We ran r²SCAN, harmonic on hexagonal IrCsS2 (P6_3/mmc) and found that its r2SCAN ratio of the top to the bottom of the first phonon gap (1 if gapless) is 1.49, its highest phonon frequency calculated with r2SCAN is 366 cm-1, its r2SCAN wavenumber of the lowest Γ-point optical phonon (negative when imaginary) is 39 cm-1, its Cs phonon band center from r2SCAN is 75 cm-1, its r2SCAN rms vibrational amplitude of Cs per Cartesian direction at 298 K is 0.114 Å and its r2SCAN rms vibrational amplitude of Cs per Cartesian direction at 0 K is 0.0433 Å. We ran r²SCAN, harmonic on monoclinic Na2ZnO4H4 (P2_1/c) and found that its r2SCAN ratio of the top to the bottom of the first phonon gap (1 if gapless) is 1.11, its highest phonon frequency calculated with r2SCAN is 3754 cm-1 and its r2SCAN wavenumber of the lowest Γ-point optical phonon (negative when imaginary) is 76 cm-1.